DFT results

PbTe$_3$ in P4/mmm by G0W0@r2SCAN => Fermi-level band narrowing in r2SCAN-based single-shot GW -3 %, occupied band width W$_{occ}$ (G0W0 starting from r²SCAN) 5.57 eV, quasiparticle renormalization factor Z at E$_F$ from G₀W₀ on top of r²SCAN 0.73